DFT results

tetragonal MgMn2S4 in I4_1/amd was studied in r²SCAN, where its volume of the conventional unit cell equals 548.5 Å³ and its number of formula units Z equals 4. YRhSi in Pnma was studied in r²SCAN, where its volume of the conventional unit cell equals 215.8 Å³ and its number of atoms in the cell equals 12. Within GGA-PBEsol, tetragonal Fe2RhCo in P4/mmm is found to have a volume of the conventional unit cell (Z = 1) of 48.42 Å³. Within GGA-PBEsol, Sn2Ge3CSi4 in Cm is found to have a volume of the conventional unit cell of 419.2 Å³ and a number of formula units Z of 2. Within r²SCAN, Cr3NiSb4 in P-3m1 is found to have a volume of the conventional unit cell of 162.6 Å³ and a number of atoms in the cell of 8. CsAsO2 in P-4 was studied in r²SCAN, where its volume of the conventional unit cell (16 atoms) equals 410.9 Å³. monoclinic CsTl2LuF6 in Pc was studied in GGA-PBE, where its volume of the conventional unit cell (20 atoms) equals 448.4 Å³. Within HISS+SOC, Ba3NF3 in P21/m is found to have a volume of the conventional unit cell of 317.6 Å³ and a number of atoms in the cell of 14.